Calculated properties

Compound; Space group; Theory; Result
rock-salt lutetium monosulfide; #225; r2SCAN+rVV10; "conventional cell volume (8 atoms) 152.4 Å³; volume per atom 19.05 Å³"
PbO; Cmc21; HSE06+D3; "conventional cell volume 150.7 Å³; number of atoms in the cell 8"
rhombohedral LaNiO₃; -; r2SCAN+U; "conventional cell volume (hexagonal axes) 341.4 Å³; number of formula units Z 6; volume per atom 11.38 Å³"
ZrMnH₃; #63; PBE; "conventional cell volume (20 atoms) 163.6 Å³; volume per atom 8.180 Å³"
PtAgCu₂; #10; PBEsol; conventional cell volume (Z = 1) 55.22 Å³
ordered Sc₀.₂₅Ga₀.₂₅Al₀.₅N; #8; PET-MAD-S 1.6 (machine-learned potential); "conventional cell volume 186.1 Å³; number of atoms in the cell 16; volume per atom 11.63 Å³"
Na2InAcF8; P2/m; r2SCAN; conventional cell volume (12 atoms) 172.0 Å³
NaRuFeP2; I-4m2; WC; conventional cell volume (10 atoms) 144.9 Å³
AgZnHgGaS₂Se₂; #8; PBEsol; "conventional cell volume 371.6 Å³; number of atoms in the cell 16"
cubic thorium dioxide; -; LDA; "conventional cell volume 168.4 Å³; number of formula units Z 4; volume per atom 14.03 Å³"
Be3HgS4; P-43m; LDA; "conventional cell volume 130.4 Å³; number of formula units Z 1"
BePO2N; Cc; HSE06; conventional cell volume (20 atoms) 204.0 Å³
Ge₃Si; #160; LDA; "conventional cell volume (hexagonal axes) 262.0 Å³; number of formula units Z 3"
RuCu; #65; PBEsol; conventional cell volume (Z = 2) 51.14 Å³
TiPd₇Cu₄; #164; EAM (force field); "conventional cell volume 173.8 Å³; number of atoms in the cell 12"
SrNi₃B₃; #2; r2SCAN; conventional cell volume (14 atoms) 181.9 Å³